Simulation summary

Task: estimate the r2SCAN result for InLi2RbBr5Cl (space group P1).
Answer: unit cell volume (10 atoms) 321.5 Å³

Task: estimate the r2SCAN result for L21 InPd2Sc.
Answer: unit cell volume 278.6 Å³, number of atoms in the cell 16 and volume per atom 17.41 Å³

Task: estimate the r2SCAN result for Ga2CoFe4 (space group R-3m).
Answer: unit cell volume (hexagonal axes, 21 atoms) 254.5 Å³

Task: estimate the SevenNet-l3i5 (machine-learned potential) result for Cr3Pd (space group Pm-3n).
Answer: unit cell volume 102.0 Å³ and number of atoms in the cell 8

Q: What does r2SCAN give for Ta3NbP4 (space group Imm2)?
A: The unit cell volume is 253.5 Å³ and the number of formula units Z is 2.

Q: What does MACE-MPA-0 (machine-learned potential) give for CoFe (space group Pnma)?
A: The unit cell volume is 92.74 Å³ and the number of formula units Z is 4.

Q: What does PET-OMat-S (machine-learned potential) give for In2GaP2As (space group Cm)?
A: The unit cell volume is 305.2 Å³ and the number of atoms in the cell is 12.

Task: estimate the r2SCAN result for Al5As3Sb2 (space group Imm2).
Answer: unit cell volume (20 atoms) 507.3 Å³ and volume per atom 25.37 Å³

Q: What does PBEsol give for CdBaSbF (space group P4/nmm)?
A: The unit cell volume is 200.7 Å³ and the number of formula units Z is 2.

Q: What does r2SCAN+D4 give for CuDyGe (space group P6_3mc)?
A: The unit cell volume is 110.9 Å³ and the number of formula units Z is 2.

Q: What does HSEsol give for Al31InGe16Te16 (space group P2)?
A: The unit cell volume is 1688 Å³ and the number of formula units Z is 1.

Q: What does r2SCAN give for Ir3RuO8 (space group Immm)?
A: The unit cell volume is 253.7 Å³, the number of atoms in the cell is 24 and the volume per atom is 10.57 Å³.

Task: estimate the optB86b-vdW result for RuTeSe (space group Pca2_1).
Answer: unit cell volume (Z = 4) 239.9 Å³ and volume per atom 19.99 Å³

Q: What does WC give for NiRuSc2 (space group Fm-3m)?
A: The unit cell volume (Z = 4) is 249.3 Å³.

Q: What does r2SCAN give for Zn3CuMg (space group P6_3/mmc)?
A: The unit cell volume is 169.4 Å³, the number of atoms in the cell is 10 and the volume per atom is 16.94 Å³.

Q: What does r2SCAN give for Li5AgIn4Al2Te12 (space group I-4)?
A: The unit cell volume is 1554 Å³, the number of formula units Z is 2 and the volume per atom is 32.37 Å³.

Task: estimate the PET-MAD-S 1.6 (machine-learned potential) result for ScInAlGaN4 (space group Imma).
Answer: unit cell volume 330.4 Å³ and number of formula units Z 4

Task: estimate the r2SCAN result for Ni.
Answer: unit cell volume 42.13 Å³ and number of atoms in the cell 4

Task: estimate the PBEsol result for zircon VGdO4.
Answer: unit cell volume 325.0 Å³, number of atoms in the cell 24 and volume per atom 13.54 Å³

Task: estimate the MACE-MPA-0 (machine-learned potential) result for Co2GaGe (space group Fm-3m).
Answer: unit cell volume (Z = 4) 190.7 Å³

Q: What does r2SCAN give for Al2Mg6Sr (space group P4/mmm)?
A: The unit cell volume is 219.2 Å³ and the number of formula units Z is 1.

Q: What does MACE-MPA-0 (machine-learned potential) give for Co2MoNbTa2 (space group Fmm2)?
A: The unit cell volume (24 atoms) is 364.4 Å³ and the volume per atom is 15.18 Å³.

Task: estimate the r2SCAN result for AuCu4Tb (space group F-43m).
Answer: unit cell volume 352.8 Å³ and number of atoms in the cell 24

Task: estimate the LDA result for AlY3N (space group Pm-3m).
Answer: unit cell volume 102.9 Å³ and number of formula units Z 1